SrCu2GeS4 (space group P3_221), N substitutional on S (N_S), 6c site at fractional coordinates (0.1, 0.77, 0.5), growth optimized for forming this defect by r²SCAN with HSE06 band edges → defect formation energy at the valence band maximum (q = +1) 3.58 eV, defect formation energy at the valence band maximum (q = 0) 2.62 eV, defect formation energy at the valence band maximum (q = -1) 3.37 eV
Li8PtO6 (space group R-3) by r2SCAN → single-axis rms displacement u_rms (Li, 298 K) 0.106 angstrom, single-axis rms displacement u_rms (Pt, 298 K) 0.053 angstrom, single-axis rms displacement u_rms (O, 298 K) 0.078 angstrom
Sr3Pm2PuN6 (space group C2/m) by r²SCAN shifted to the HSE06 gap (remark: 4f levels left out) → calculated offset of the absorption onset above the band gap 0.25 eV, energy at which direct absorption first reaches 10 per micrometre 1.67 eV, direct absorption coefficient at 589 nm 4.6 per μm, ideal PCE at 0.5 μm absorber thickness (direct transitions only) 24.9 %
Ag3FeV2O8 (space group C2/c) by HSE06 → calculated energy band gap 3.01 eV
ScTa0.5Nb0.5O4 (space group P2/c), random solid solution by HSE06 → conduction band edge near k = (0.33, 0, 0.37) relative to the VBM 5.44 eV, conduction band edge near k = (0.44, 0, 0.47) relative to the VBM 5.46 eV, conduction band edge near k = (0, 0.5, 0.33) relative to the VBM 5.50 eV, conduction band edge near k = (0.49, 0.5, 0.25) relative to the VBM 5.50 eV, conduction band edge near k = (0.07, 0, −0.35) relative to the VBM 5.60 eV, conduction band edge near k = (0.37, 0, 0.05) relative to the VBM 5.60 eV
CrTaS4 (space group P2/m) by r²SCAN+rVV10 → total DOS at the Fermi energy calculated with SOC 0.04 per eV per atom, E_coh with spin-orbit coupling 5.05 eV atom⁻¹
C14H18N2OS (space group P-1) by r²SCAN+rVV10 → energy above hull (E_hull) 169 meV atom⁻¹, cohesive energy of the solid 4.70 eV atom⁻¹, crystallographic density D_x 1.28 g/cm³
La2Pt6Ge (space group C2/m) by r2SCAN → CIELAB lightness 78, color coordinate a* 2, b* 5, colour coordinate C* (CIELAB) 5
Sn7C (space group Pmm2) by r2SCAN → volume per atom 29.6 Å3/atom
gamma-cobalt(II) metavanadate, T = 600 K by r²SCAN+U → frequency below which phonons contribute 50% of κ_L in 100 nm grains 78 cm-1, frequency below which phonons contribute 90% of κ_L in 100 nm grains 326 cm-1
HfNb2TaN4 (space group P3m1) by PET-OMat-S (machine-learned potential) → lowest zone-centre optic mode frequency (negative when imaginary) 93.79 cm-1
pyrochlore bismuth pyrotitanate by HSE06, on the structure from r²SCAN+rVV10, of the electrons alone, at long wavelengths → Δn (HSE06) 0.000, n (HSE06) 2.576
Sr2Sc2(B2O5)(BO3)2 (space group P-1), holes by r²SCAN + spin-orbit coupling → Seebeck coefficient at 900 K and a carrier concentration of 1e+18 cm⁻³ 790 μV/K, Seebeck coefficient at 900 K and a carrier concentration of 1e+19 cm⁻³ 592 μV/K, Seebeck coefficient at 900 K and a carrier concentration of 1e+20 cm⁻³ 394 μV/K, Seebeck coefficient at 900 K and a carrier concentration of 1e+21 cm⁻³ 198 μV/K
Hf2ON2 (space group P1), Tb substitutional on Hf (Tb_Hf), 1a site at (0.3, 0.04, 0.75) by r²SCAN with HSE06 band edges (remark: further charges may be stable; 4f levels left out) → transition level ε(0/-) measured from the VBM 0.41 eV, transition level ε(0/-) measured down from the CBM 2.74 eV
Ca3Au4Si2 (space group C2/m) by r2SCAN → stiffness coefficient c44 28.9 GPa, stiffness coefficient c55 29.3 GPa, stiffness coefficient c66 28.4 GPa, stiffness coefficient c15 -21.2 GPa, stiffness coefficient c25 -20.5 GPa, stiffness coefficient c35 -24.2 GPa
LaFeC2 (space group Cc) by r2SCAN → stiffness coefficient c11 243 GPa, stiffness coefficient c12 83.7 GPa, stiffness coefficient c13 66.5 GPa, stiffness coefficient c22 243 GPa, stiffness coefficient c23 68.9 GPa, stiffness coefficient c33 312 GPa